First-principles data

DFT (r2SCAN) gives Ba$_4$Ca$_2$Sn$_9$O$_{24}$ (C2/m) a mean atomic volume of 15.4 Å³ per atom.